formula, symmetry, method, correction by AFQMC to the volume [%]
GaZn2MgN3, "R3m, rhombohedral", AFQMC on the volume (against r2SCAN), 1.0